Simulation summary

C15b ZrCu5 | MACE-MPA-0 (machine-learned potential) | V/N 14 Å^3/atom
Sc4CoCu3 (#123) | r2SCAN meta-GGA | V/N 17 Å^3/atom
CsTlF2 (#38) | optB88-vdW (remark: doubtful: it relaxed to a cell whose proportions differ from the given one's by over 8%) | V/N 25 Å^3/atom
TaRuCu2 (I4/mmm) | vdW-DF | V/N 14 Å^3/atom